Computed values

Crystal & Space group & System & Theory & Adsorption energy of atomic nitrogen at the GGA-RPBE level [eV] \\
\hline
(112)-oriented tetragonal La$_{4}$Sb$_{2}$O surface & I4/mmm, No. 139 & - & RPBE & -2.34 \\
Ca3Au4In7 & C2/m & (112) surface & RPBE & 0.80 \\
MnIr3 & P63/mmc & (0001) surface & RPBE & -0.79 \\